Simulation summary

- NaAcS2 in I41/amd: r²SCAN+rVV10 volume of the unit cell 435.8 Å³, number of atoms in the cell 16
- NiIrO3 in P-1: DFT (r2SCAN) volume of the unit cell (10 atoms) 103.3 Å³
- MoTe3O9 in R-3: r²SCAN+rVV10 volume of the unit cell (hexagonal axes) 1090 Å³, number of formula units Z 6, volume per atom 13.98 Å³
- BiSb3Te3 in R-3m: r²SCAN+rVV10 volume of the unit cell (hexagonal axes) 1383 Å³, number of atoms in the cell 42, volume per atom 32.92 Å³
- Nb3TaC4 in R-3m: PET-OMat-S (machine-learned potential) volume of the unit cell (hexagonal axes) 273.1 Å³, number of formula units Z 3, volume per atom 11.38 Å³
- Hf2Mn4Zn3C3 in Cmcm: DFT (PBEsol) volume of the unit cell (48 atoms) 551.5 Å³
- Hf2Ag in I4/mmm: BEEF-vdW volume of the unit cell 125.6 Å³, number of formula units Z 2
- Y3Ni2PdTl3 in P-6: DFT (r2SCAN) volume of the unit cell 188.4 Å³, number of atoms in the cell 9
- CaYMg30O32 in P4/mmm: DFT (r2SCAN) volume of the unit cell (64 atoms) 625.9 Å³
- manaksite (KNaMnSi4O10): r²SCAN+U volume of the unit cell 474.3 Å³, number of atoms in the cell 34
- AgCuZnPbTe4 in I-4: PET-MAD-S 1.6 (machine-learned potential) volume of the unit cell (Z = 2) 502.5 Å³, volume per atom 31.41 Å³
- NaBiS2 in Cmmm: DFT (PBE) volume of the unit cell 778.1 Å³, number of atoms in the cell 32, volume per atom 24.31 Å³